According to DFT (PBEsol), Ga4Sb3Bi (Pmm2) has a cell length a of 4.366 Å, a b lattice parameter of 8.749 Å, a cell parameter along the c axis of 6.142 Å, a volumetric mass density of 6.037 g/cm3, an average nearest-neighbor distance of 2.659 Å and an average distance d_avg from Ga to the 4 nearest atoms of 2.671 Å. Experimentally, PbSe (Fm-3m) has a = 6.122 Å (cubic) and a density of 8.1 g/cm³ (clausthalite, cubic, single crystal). At the DFT (PBEsol) level, rock-salt lead(II) selenide shows a cell length a of 6.094 Å, a volumetric mass density of 8.398 g/cm3, an average nearest-neighbor distance of 3.047 Å, a minimum distance from Pb to its nearest neighbors of 3.047 Å and a longest Pb–X distance (X = first-shell neighbor) of 3.047 Å. According to DFT (PBE), Ag_Au in MnAu2 (I4/mmm, No. 139) (on 1 of 18 sublattice sites) has a cell length a of 3.385 Å, a cell parameter along the c axis of 8.827 Å, an avg. dopant–NN distance (10 neighbors) of 2.850 Å and a ΔV_atom/V_atom of -0.015 %. According to DFT (PBEsol), RuCuAl2 (P4/mmm, No. 123) has a cell length a of 3.040 Å, a cell parameter along the c axis of 5.649 Å, a volumetric mass density of 6.953 g/cm3 and an average nearest-neighbor distance of 2.561 Å. According to DFT (PBEsol), ordered Mg0.5Cd0.5O (P-4m2, No. 115) has a cell length a of 3.383 Å and a cell parameter along the c axis of 4.868 Å. When unstrained ZnS (wurtzite 2H, P63mc) is measured, the density is 4.09 g/cm³ (X-ray density). When unstrained ZnS (wurtzite, P63mc) is measured, a = 3.81, c = 6.23 Å. At the DFT (PBEsol) level, hexagonal zinc(II) sulfide (-0.8% (0001) biaxial strain) shows a cell length a of 3.751 Å, a cell parameter along the c axis of 6.237 Å, a volumetric mass density of 4.259 g/cm3, an average nearest-neighbor distance of 2.309 Å, a minimum distance from Zn to its nearest neighbors of 2.309 Å and a longest Zn–X distance (X = first-shell neighbor) of 2.318 Å. At the DFT (PBEsol) level, ordered PbS0.5Se0.5 (P4/nmm, No. 129) shows a cell length a of 4.244 Å, a cell parameter along the c axis of 12.03 Å, a volumetric mass density of 8.051 g/cm3, an average nearest-neighbor distance of 2.956 Å and an average distance d_avg from S to the 6 nearest atoms of 2.984 Å. At the DFT (PBEsol) level, ordered In0.5Al0.5N (P3m1, No. 156) shows a cell length a of 3.307 Å, a cell parameter along the c axis of 5.454 Å, a volumetric mass density of 5.459 g/cm3, an average nearest-neighbor distance of 1.954 Å, a minimum distance from N to its nearest neighbors of 1.868 Å and a longest N–X distance (X = first-shell neighbor) of 2.178 Å.